Computed values

amorphous ZrO2, S on O's site, mean over sites, Fermi level at the valence band's top, against orthorhombic S8 and O2 molecules by r²SCAN (remark: the same calculation in HSE06 failed its lab check; a learned potential made the glass) => formation energy (charge +2) 0.98 eV, formation energy (charge +1) 3.32 eV, formation energy (charge 0) 4.50 eV, formation energy (charge -1) 8.28 eV
a-HfSiO₄, Feᵢ, averaged over sites, E_F = E_VBM, μ_Fe from bcc Fe by r²SCAN (remark: the same calculation in HSE06 failed its lab check; a learned potential made the glass) => formation energy (charge +3) -3.99 eV, formation energy (charge +2) -3.65 eV, formation energy (charge +1) -0.77 eV, formation energy (charge 0) 3.35 eV
a-Al₂HfO₅, Nb_{Hf}, site average, Fermi energy at the valence-band edge, relative to body-centred cubic niobium and hexagonal close-packed hafnium by r²SCAN (remark: the same calculation in HSE06 failed its lab check; a learned potential made the glass) => formation energy (charge +1) 0.37 eV, formation energy (charge 0) 3.27 eV, formation energy (charge -1) 7.05 eV
a-LaAlO₃, Te_{Al}, site-averaged, E_F at the VBM, chemical potentials from trigonal Te and fcc Al by r²SCAN (remark: the same calculation in HSE06 failed its lab check; a learned potential made the glass) => formation energy (charge +3) 2.93 eV, formation energy (charge +2) 4.22 eV, formation energy (charge +1) 4.56 eV, formation energy (charge 0) 7.35 eV
a-InGaZnO₄, Nᵢ, averaged over sites, E_F = E_VBM, relative to N₂ molecules by HSE (remark: this method failed its lab check; a learned potential made the glass) => formation energy (charge +1) 1.32 eV, formation energy (charge 0) 3.27 eV, formation energy (charge -1) 5.68 eV, formation energy (charge -2) 9.39 eV, formation energy (charge -3) 12.17 eV
a-HfO₂, N_{O}, site-averaged, electron reservoir at the VBM and atomic reservoirs of N₂ and O₂ molecules by r²SCAN (remark: the same calculation in HSE06 failed its lab check; a learned potential made the glass) => formation energy (charge +1) 4.05 eV, formation energy (charge 0) 5.25 eV, formation energy (charge -1) 6.42 eV
a-SrTiO₃, H_{O}, site-averaged, electron reservoir at the VBM and atomic reservoirs of H₂ and O₂ molecules by HSE (remark: this method failed its lab check; a learned potential made the glass; the carrier often lies away from the defect) => formation energy (charge -1) 8.73 eV
amorphous Ga2O3, interstitial Ag, mean over sites, Fermi level at the valence band's top, against fcc Ag by r²SCAN (remark: the same calculation in HSE06 failed its lab check; a learned potential made the glass; only 1 of 6 sites gave a value) => formation energy (charge 0) 3.95 eV
a-TeO₂, Agᵢ, Δμ_Ag = 0 (fcc Ag), ε_F = ε_VBM, site-averaged by r²SCAN (remark: the same calculation in HSE06 failed its lab check; a learned potential made the glass) => formation energy (charge +3) -1.96 eV, formation energy (charge +2) -0.93 eV, formation energy (charge +1) -0.78 eV, formation energy (charge 0) 1.64 eV, formation energy (charge -1) 3.04 eV
rock-salt MgS, Schottky pair by RPA+ on r2SCAN's orbitals (remark: not checked against measurements) => formation energy (far apart and fully charged) 4.07 eV
KH, Schottky pair, rock-salt by HSE => formation energy (far apart and fully charged) 1.77 eV
a-Al₃NO₃, Nᵢ, averaged over sites, E_F = E_VBM, relative to N₂ molecules by HSE (remark: this method failed its lab check in oxides; a learned potential made the glass) => formation energy (charge +1) 1.54 eV, formation energy (charge 0) 3.22 eV, formation energy (charge -1) 5.53 eV, formation energy (charge -2) 8.86 eV, formation energy (charge -3) 11.57 eV
a-Al₂SiO₅, C_{O}, site-mean value, E_F = 0 eV relative to the VBM, reservoirs graphite and molecular O₂ by r²SCAN (remark: the same calculation in HSE06 failed its lab check; a learned potential made the glass) => formation energy (charge +2) 5.05 eV, formation energy (charge +1) 6.68 eV, formation energy (charge 0) 8.54 eV, formation energy (charge -1) 10.73 eV, formation energy (charge -2) 13.92 eV
rhombohedral YOF, neutral V_{O}, q = 0 by RPA+ on r2SCAN's orbitals (remark: this method missed its lab check) => formation energy (against half a free O2 molecule) 7.25 eV